cubic SrNi₃Pd₄O₁₂ (strontium nickel palladium oxide) (space group Im-3, no. 204) by r²SCAN+U => number of 3d electrons per nickel atom in filled states 8.1, barycentre of the filled part of the Ni 3d band referenced to the Fermi energy -3.72 eV, number of 4d electrons per palladium atom in filled states 7.9, barycentre of the filled part of the Pd 4d band referenced to the Fermi energy -4.28 eV, number of 2p electrons per oxygen atom in filled states 5.0, barycentre of the filled part of the O 2p band referenced to the Fermi energy -3.63 eV
orthorhombic SrPd₂Al₁₀ intermetallic (space group Cmcm, no. 63) by r2SCAN meta-GGA => number of 4d electrons per palladium atom in filled states 9.3, barycentre of the filled part of the Pd 4d band referenced to the Fermi energy -4.76 eV, number of 3p electrons per aluminum atom in filled states 2.2, barycentre of the filled part of the Al 3p band referenced to the Fermi energy -4.26 eV
HfGaGe (space group Cmcm) by r2SCAN meta-GGA => number of 5d electrons per hafnium atom in filled states 3.2, barycentre of the filled part of the Hf 5d band referenced to the Fermi energy -2.61 eV, number of 4s electrons per gallium atom in filled states 1.0, barycentre of the filled part of the Ga 4s band referenced to the Fermi energy -6.25 eV, number of 4p electrons per gallium atom in filled states 2.1, barycentre of the filled part of the Ga 4p band referenced to the Fermi energy -3.37 eV
Y3RhAg2 (space group Cmmm) by r2SCAN meta-GGA => number of 4d electrons per yttrium atom in filled states 2.1, barycentre of the filled part of the Y 4d band referenced to the Fermi energy -2.06 eV, number of 4d electrons per rhodium atom in filled states 8.4, barycentre of the filled part of the Rh 4d band referenced to the Fermi energy -2.41 eV, number of 4d electrons per silver atom in filled states 9.7, barycentre of the filled part of the Ag 4d band referenced to the Fermi energy -5.31 eV
monoclinic C₆H₁₆I₂N₂Pd (space group C2/c, no. 15) by r²SCAN+rVV10 => number of 2p electrons per nitrogen atom in filled states 3.1, occupied N 2p band centre relative to the VBM -5.40 eV, number of 1s electrons per hydrogen atom in filled states 0.7, occupied H 1s band centre relative to the VBM -5.53 eV, number of 4d electrons per palladium atom in filled states 9.0, occupied Pd 4d band centre relative to the VBM -1.62 eV
monoclinic C₁₁H₁₆BrN (space group P2₁, no. 4) by r²SCAN+rVV10 => number of 4p electrons per bromine atom in filled states 5.7, occupied Br 4p band centre relative to the VBM -0.19 eV
tetragonal NbVGa₂ intermetallic (space group P4/mmm, no. 123) by r2SCAN meta-GGA => number of 4d electrons per niobium atom in filled states 4.5, barycentre of the filled part of the Nb 4d band referenced to the Fermi energy -2.66 eV, number of 3d electrons per vanadium atom in filled states 3.9, barycentre of the filled part of the V 3d band referenced to the Fermi energy -1.89 eV, number of 4s electrons per gallium atom in filled states 1.0, barycentre of the filled part of the Ga 4s band referenced to the Fermi energy -7.63 eV
tetragonal Rh₄AgZnGa₂ intermetallic (space group P4/mmm, no. 123) by r2SCAN meta-GGA => number of 4s electrons per gallium atom in filled states 1.2, barycentre of the filled part of the Ga 4s band referenced to the Fermi energy -7.02 eV, number of 4p electrons per gallium atom in filled states 2.2, barycentre of the filled part of the Ga 4p band referenced to the Fermi energy -3.70 eV
monoclinic Sc₆P₂S (space group P2₁/c, no. 14) by r2SCAN meta-GGA => number of 3d electrons per scandium atom in filled states 1.9, barycentre of the filled part of the Sc 3d band referenced to the Fermi energy -1.69 eV, number of 3p electrons per phosphorus atom in filled states 4.1, barycentre of the filled part of the P 3p band referenced to the Fermi energy -3.53 eV, number of 3p electrons per sulfur atom in filled states 4.7, barycentre of the filled part of the S 3p band referenced to the Fermi energy -5.42 eV
AgAuBi (space group P4/nmm) by r2SCAN meta-GGA => number of 6p electrons per bismuth atom in filled states 3.4, barycentre of the filled part of the Bi 6p band referenced to the Fermi energy -3.29 eV
hexagonal KGeAs (space group P6₃mc, no. 186) by r²SCAN+rVV10 => number of 3p electrons per potassium atom in filled states 6.0, occupied K 3p band centre relative to the VBM -15.08 eV, number of 4s electrons per germanium atom in filled states 1.6, occupied Ge 4s band centre relative to the VBM -8.02 eV, number of 4p electrons per germanium atom in filled states 2.6, occupied Ge 4p band centre relative to the VBM -3.12 eV
hexagonal RuTa₃S₆ (ruthenium tantalum sulfide) (space group P6₃22, no. 182) by r2SCAN meta-GGA => number of 4d electrons per ruthenium atom in filled states 7.1, barycentre of the filled part of the Ru 4d band referenced to the Fermi energy -2.92 eV, number of 5d electrons per tantalum atom in filled states 4.0, number of 3p electrons per sulfur atom in filled states 4.4, barycentre of the filled part of the S 3p band referenced to the Fermi energy -4.80 eV
Ra3Nb2O2(PO4)4 (space group P-1) by r2SCAN meta-GGA => number of 4d electrons per niobium atom in filled states 2.6, occupied Nb 4d band centre relative to the VBM -3.73 eV, number of 3p electrons per phosphorus atom in filled states 1.0, occupied P 3p band centre relative to the VBM -4.72 eV, number of 2p electrons per oxygen atom in filled states 5.0, occupied O 2p band centre relative to the VBM -2.41 eV
orthorhombic La₃MnC₃ (lanthanum manganese carbide) (space group Cmcm, no. 63) by r2SCAN meta-GGA => number of 5d electrons per lanthanum atom in filled states 2.0, number of 4f electrons per lanthanum atom in filled states 0.2, barycentre of the filled part of the La 4f band referenced to the Fermi energy -2.05 eV, number of 3d electrons per manganese atom in filled states 5.7, barycentre of the filled part of the Mn 3d band referenced to the Fermi energy -2.68 eV, number of 2p electrons per carbon atom in filled states 3.2
SrBi2F11 (space group Ibam) by r2SCAN meta-GGA => number of 6s electrons per bismuth atom in filled states 1.2, barycentre of the filled part of the Bi 6s band referenced to the Fermi energy -9.28 eV, number of 6p electrons per bismuth atom in filled states 0.8, barycentre of the filled part of the Bi 6p band referenced to the Fermi energy -5.49 eV, number of 2p electrons per fluorine atom in filled states 5.6, barycentre of the filled part of the F 2p band referenced to the Fermi energy -3.48 eV
Sr2Pd3Al4Ge (space group P-4m2) by r2SCAN meta-GGA => number of 4d electrons per palladium atom in filled states 9.4, barycentre of the filled part of the Pd 4d band referenced to the Fermi energy -3.58 eV, number of 3p electrons per aluminum atom in filled states 2.2, barycentre of the filled part of the Al 3p band referenced to the Fermi energy -2.84 eV, number of 4s electrons per germanium atom in filled states 1.4, barycentre of the filled part of the Ge 4s band referenced to the Fermi energy -8.74 eV